DFT results

Task: estimate the DFT-PBEsol result for the Fe1 Mo1 Si2 (100) surface in P2₁ (9.3 Å film).
Answer: work function 3.94 eV

Task: estimate the DFT-PBEsol result for the Al2 Sc1 Ta1 (100) surface in Pmn2₁ (7.6 Å film).
Answer: work function 3.52 eV

Task: estimate the HSEsol result for a 2D slab of Mo1 Se2 Te2 Zr1 (on the lattice of ZrVSe2Te2) (remark: doubtful: this k-mesh is coarse for a metal).
Answer: work function 4.83 eV

Task: estimate the r2SCAN+rVV10 result for the Au1 Bi1 Ra1 (10-14) surface in P6₃/mmc.
Answer: work function 3.39 eV